With DFT (PBEsol), we obtain for SrAuSb (P63/mmc) a conventional cell volume of 163.7 Å³, a number of formula units Z of 2 and a volume per atom of 27.29 Å³. With PET-OMat-S (machine-learned potential), we obtain for Sc2NbVMg4Sb4 (C222) a conventional cell volume of 519.2 Å³ and a number of formula units Z of 2. With DFT (r2SCAN), we obtain for NiAl (P213) a conventional cell volume (8 atoms) of 95.79 Å³. Calculations on SbSAt (P21/m) with HSE03 yield a conventional cell volume (6 atoms) of 230.5 Å³. With DFT (r2SCAN), we obtain for CaMgSi (F-43m) a conventional cell volume (12 atoms) of 305.8 Å³. With PET-OMat-S (machine-learned potential), we obtain for Co3PdZr2Si4 (C222) a conventional cell volume of 283.4 Å³ and a number of formula units Z of 2. Calculations on CsNbS2 (P-6m2) with DFT (r2SCAN) yield a conventional cell volume of 90.57 Å³ and a number of atoms in the cell of 4. With r²SCAN+rVV10, we obtain for Cr3GeN (P-421m) a conventional cell volume (10 atoms) of 124.1 Å³. With r²SCAN+rVV10, we obtain for SeO2 (P42/mbc) a conventional cell volume (Z = 8) of 347.5 Å³. With DFT (r2SCAN), we obtain for Ni6ZnSn (P-6m2) a conventional cell volume (8 atoms) of 94.88 Å³. Calculations on Pd3PtIn4 (Im-3m) with DFT (r2SCAN) yield a conventional cell volume (16 atoms) of 280.0 Å³. With PET-OMAD-S (machine-learned potential), we obtain for La3GaO (Pm-3m) a conventional cell volume of 123.2 Å³ and a number of atoms in the cell of 5.